First-principles data

Cu3TeS3F in R3m | DFT (r2SCAN) | computed direct band gap 1.051 eV
GaAl2P3 in I-4m2, +2.4% uniaxial strain along [001] | SOGGA11-X (remark: doubtful: the pseudopotential, basis or grid may have caused an error) | computed direct band gap 4.515 eV
YScCO in P6_3mc, in the YAlCO lattice | ωB97X | computed direct band gap 7.217 eV | median photon energy hν for optical transitions 11.51 eV
Ga3AlP2Sb2 in Cmm2 | DFT (PBEsol) | computed direct band gap 0.229 eV